DFT results

compound	symmetry	system	functional	remark	result
Cu2MgSiSeS3	Cm	interstitial H	r²SCAN with HSE06 band edges	-	transition level above valence band (+1/0) 1.01 eV; transition level below conduction band (+1/0) 1.68 eV; transition level above valence band (0/-1) 1.37 eV; transition level below conduction band (0/-1) 1.31 eV
Ba1 F4 Ge1 O1	Pbcm, No. 57	Cl_O	HSE06	-	transition level above valence band (+1/-1) 4.71 eV; transition level below conduction band (+1/-1) 1.57 eV
Sr2CaWO6	P21/c	Ni on W's site	DD-RSH-CAM	-	transition level above valence band (+1/-1) 2.70 eV; transition level below conduction band (+1/-1) 3.30 eV; transition level above valence band (-1/-2) 2.84 eV; transition level below conduction band (-1/-2) 3.16 eV; transition level above valence band (-2/-3) 2.87 eV; transition level below conduction band (-2/-3) 3.13 eV
B1 Cu1 S1 Se1	Cc, No. 9	Vac_Se	HSE06	-	transition level above valence band (+2/0) 0.50 eV; transition level below conduction band (+2/0) 1.87 eV; transition level above valence band (0/-1) 1.00 eV; transition level below conduction band (0/-1) 1.37 eV; transition level above valence band (-1/-2) 1.75 eV; transition level below conduction band (-1/-2) 0.63 eV
α-lead(II) oxide	-	Pb_i	HSE06	-	transition level above valence band (-1/-2) 1.94 eV; transition level below conduction band (-1/-2) 0.02 eV
Cd1 Cu2 Ge1 S1 Se3	Cm, No. 8	Ho_Cd	r²SCAN with HSE06 band edges	4f levels left out	transition level above valence band (+1/0) 1.01 eV; transition level below conduction band (+1/0) 0.01 eV
CoSbS (cobalt antimony sulfide)	Pbca, No. 61	P_S	r²SCAN with HSE06 band edges	-	transition level above valence band (0/-1) 0.01 eV; transition level below conduction band (0/-1) 0.99 eV
ordered MgTe0.5Se0.5	P3m1, No. 156	Te_i	r²SCAN+rVV10 with HSE06 band edges	-	transition level above valence band (+2/+1) 0.25 eV; transition level below conduction band (+2/+1) 2.42 eV; transition level above valence band (+1/0) 0.54 eV; transition level below conduction band (+1/0) 2.12 eV
h-boron nitride	-	Vac_N-Vac_B complex	r²SCAN	the host may rearrange around v_B–v_N(-2)	transition level above valence band (-1/-2) 3.71 eV
As1 Mg1 P1 Si1	I212121, No. 24	Tm_Mg	HSE06	4f levels left out	transition level above valence band (+1/0) 1.85 eV; transition level below conduction band (+1/0) 0.04 eV
Ba4 O10 Zr3	I4/mmm, No. 139	Vac_Zr, on the 4e position, fractional coordinates 0, 0, 0.14	r²SCAN with HSE06 band edges	further charges may be stable	transition level above valence band (0/-2) 1.40 eV; transition level below conduction band (0/-2) 3.29 eV; transition level above valence band (-3/-4) 1.88 eV; transition level below conduction band (-3/-4) 2.80 eV
O1 Te1 Zr1	P4/nmm, No. 129	H_i	r²SCAN+rVV10 with HSE06 band edges	-	transition level above valence band (+1/-1) 0.38 eV; transition level below conduction band (+1/-1) 0.91 eV
antifluorite sodium selenide	-	F_Se	DD-RSH-CAM	-	transition level above valence band (+1/0) 3.44 eV; transition level below conduction band (+1/0) 0.85 eV; transition level above valence band (0/-1) 4.14 eV; transition level below conduction band (0/-1) 0.16 eV
Y2Te3 (yttrium(III) telluride)	R-3m, No. 166	F_Te, direct coordinates 0 0 0.22, Wyckoff symbol 6c	DD-RSH-CAM	further charges may be stable	transition level above valence band (+1/0) 1.63 eV; transition level below conduction band (+1/0) 0.04 eV
K1 Na1 Nd1 O5 Ta1	P4/nmm, No. 129	Vac_Na	HSE06	4f levels left out	transition level above valence band (+3/+2) 0.43 eV; transition level below conduction band (+3/+2) 4.54 eV
Ba3ZnPtO6	R-3c	Zn on Pt's site	HSE06	further charges may be stable	transition level above valence band (0/-1) 0.70 eV; transition level below conduction band (0/-1) 3.62 eV; transition level above valence band (-1/-2) 0.79 eV; transition level below conduction band (-1/-2) 3.52 eV
Li1 O2 Rb5 Te1	P4/mmm, No. 123	N_Te	r²SCAN+rVV10 with HSE06 band edges	further charges may be stable	transition level above valence band (+1/0) 0.87 eV; transition level below conduction band (+1/0) 1.08 eV
F5 Li1 Ti1	C2/c, No. 15	H_i	r²SCAN with HSE06 band edges	-	transition level above valence band (+1/0) 5.28 eV; transition level above valence band (0/-1) 6.23 eV
TiAs2O7 (titanium pyroarsenate)	C2/c, No. 15	Al_Ti	DD-RSH-CAM	further charges may be stable	transition level above valence band (0/-1) 2.19 eV; transition level below conduction band (0/-1) 4.25 eV
wurtzite ZnO	P63mc	Cu on Zn's site next to S on O's site	HSE06	Cu_Zn–S_O(+4) may not be converged; Cu_Zn–S_O can rearrange into a lower defect	transition level above valence band (+4/+2) 0.22 eV; transition level below conduction band (+4/+2) 2.31 eV
α-PbO2-type SnO2	Pbcn	interstitial O	DD-RSH-CAM	-	transition level above valence band (+3/+2) 0.19 eV; transition level below conduction band (+3/+2) 4.13 eV; transition level above valence band (+2/+1) 2.16 eV; transition level below conduction band (+2/+1) 2.16 eV; transition level above valence band (+1/0) 2.26 eV; transition level below conduction band (+1/0) 2.05 eV
stannite-type Cu2CdSiTe4	-	N_Te	DD-RSH-CAM	-	transition level above valence band (0/-1) 0.04 eV; transition level below conduction band (0/-1) 1.47 eV
monoclinic HfO2	P21/c	F on O's site next to a vacancy of Hf	HSE06	the host may rearrange around F_O–v_Hf(-1)	transition level above valence band (-1/-3) 1.81 eV; transition level below conduction band (-1/-3) 3.87 eV
alpha-quartz SiO2	P3221	C on O's site next to interstitial Na	HSE06	C_O–Na_i(+1) is lower with its parts further apart	transition level above valence band (+1/0) 3.50 eV; transition level below conduction band (+1/0) 4.28 eV
RbH2PO3	P21/c	N on O's site, site 4e at 0.33 0.13 0.76	HSE06	further charges may be stable	transition level above valence band (+3/+1) 0.74 eV; transition level below conduction band (+3/+1) 7.36 eV; transition level above valence band (+1/-1) 3.59 eV; transition level below conduction band (+1/-1) 4.51 eV
HgZn3Te4	Pmn21	Te on Hg's site	HSE06	further charges may be stable	transition level above valence band (+2/+1) 0.02 eV; transition level below conduction band (+2/+1) 1.63 eV; transition level above valence band (+1/0) 0.22 eV; transition level below conduction band (+1/0) 1.42 eV; transition level above valence band (0/-2) 1.24 eV; transition level below conduction band (0/-2) 0.40 eV
Be1 Ge2 N4 Zn1	I-4, No. 82	Gd_Zn	HSE06	4f levels left out	transition level above valence band (+1/0) 3.79 eV; transition level below conduction band (+1/0) 0.04 eV
Cu1 Ga1 Mg2 S4	I-42m, No. 121	Mg_Ga	HSE06	further charges may be stable	transition level above valence band (0/-1) 0.50 eV; transition level below conduction band (0/-1) 2.46 eV
PtSnTe	Pca21	Sb on Te's site	HSE06	-	transition level above valence band (0/-1) 0.00 eV; transition level below conduction band (0/-1) 0.17 eV
alpha-gallium nitride	-	Vac_Ga-As_N complex	r²SCAN	As_N–v_Ga(0) can rearrange into a lower defect; As_N–v_Ga can rearrange into a lower defect	transition level above valence band (0/-1) 1.48 eV
alpha-tellurium dioxide	-	Cu_i	HSE06	-	transition level above valence band (+2/+1) 1.50 eV; transition level below conduction band (+2/+1) 2.65 eV; transition level above valence band (+1/-1) 2.83 eV; transition level below conduction band (+1/-1) 1.32 eV
chalcopyrite zinc silicon arsenide	-	Si_i	r²SCAN with HSE06 band edges	-	transition level above valence band (+2/0) 0.71 eV; transition level below conduction band (+2/0) 1.06 eV; transition level above valence band (0/-1) 1.41 eV; transition level below conduction band (0/-1) 0.35 eV; transition level above valence band (-1/-2) 1.62 eV; transition level below conduction band (-1/-2) 0.14 eV